Simulation summary

1. ZrTe2S (P2_1/m, #11): r2SCAN+rVV10 theoretical band gap with spin-orbit coupling 0.00 eV
2. WSi2C3 (Imm2, #44), -0.75% uniaxial strain along [001]: DFT-r2SCAN longest distance from Si to its first shell of neighbours 1.895 Å, mean transverse strain 0.231 %